DFT results

r²SCAN predicts that D022 niobium trialuminide has a unit cell volume (Z = 2) of 126.1 Å³.
HSE gives Cd2OS (space group I-42d) a unit-cell volume (16 atoms) of 325.0 Å³.
r²SCAN gives LaAgSb$_2$ (space group P4/nmm, #129) a unit cell volume of 214.6 Å³ and a number of formula units Z of 2.
r2SCAN+rVV10 gives Y$_2$InAs (space group Cmcm, #63) a cell volume of 419.5 Å³ and a number of formula units Z of 4.
GGA-PBE predicts that Sr$_2$PdO$_3$ (space group Immm, #71) has a unit cell volume (12 atoms) of 185.5 Å³.
MACE-MPA-0 (machine-learned potential) gives Cd3S2Te (space group C2/m) a unit cell volume of 572.6 Å³, a number of atoms in the cell of 24 and a volume per atom of 23.86 Å³.
GGA-PBEsol gives Ag$_8$Pd (space group P-3m1, #164) a volume of the conventional unit cell (9 atoms) of 147.6 Å³ and a volume per atom of 16.39 Å³.
r²SCAN predicts that Zr2Cu3Al (space group P63/mmc) has a conventional cell volume (Z = 2) of 188.2 Å³.
r2SCAN+D3(BJ) predicts that GaSbSeTe$_2$ (space group Cm, #8) has a unit-cell volume (Z = 4) of 610.8 Å³.
r2SCAN+U predicts that Cs$_2$CrCl$_6$ (space group Fm-3m, #225) has a cell volume (Z = 4) of 1085 Å³.
r2SCAN+U gives fresnoite-type Tl$_2$V$_3$O$_8$ a cell volume V of 433.2 Å³, a number of atoms in the cell of 26 and a volume per atom of 16.66 Å³.
PET-OMat-S (machine-learned potential) predicts that AlB2N3 (space group P3m1) has a unit cell volume of 90.18 Å³ and a number of formula units Z of 2.